Computed values

- PdNi$_3$ (I4/mmm): r²SCAN unit-cell volume (Z = 2) 93.92 Å³
- HgZnF$_3$ (R$\bar{3}$c): GGA-PBEsol unit-cell volume (hexagonal axes) 397.1 Å³, number of formula units Z 6, volume per atom 13.24 Å³
- MnCaSe$_2$ (R$\bar{3}$m): r²SCAN unit-cell volume (hexagonal axes) 276.5 Å³, number of formula units Z 3, volume per atom 23.04 Å³
- AgNaBrI (R3m): MACE-MPA-0 (machine-learned potential) unit-cell volume (hexagonal axes, Z = 3) 353.7 Å³
- SnAuSb (P4$_2$22): PET-MAD-S 1.6 (machine-learned potential) unit-cell volume (12 atoms) 311.7 Å³
- NbSi (Cmmm): GGA-PBEsol unit-cell volume (4 atoms) 61.71 Å³
- PdFe$_2$Ru (P4/mmm): MACE-MPA-0 (machine-learned potential) unit-cell volume (Z = 1) 54.71 Å³
- Al$_8$Bi$_2$O$_{15}$ (C2/c): r²SCAN unit-cell volume 998.0 Å³, number of formula units Z 4
- MnLiK$_2$H$_6$ (Fm$\bar{3}$m): r²SCAN unit-cell volume 491.2 Å³, number of atoms in the cell 40
- potassium hexabromoosmate (K$_2$OsBr$_6$) (C2/m): HSE unit-cell volume 586.8 Å³, number of atoms in the cell 18, volume per atom 32.60 Å³
- AuRbO$_2$ (Cmcm): HSE unit-cell volume 353.8 Å³, number of formula units Z 4
- Sn$_2$Sr (P6/mmm): r²SCAN unit-cell volume (Z = 1) 99.39 Å³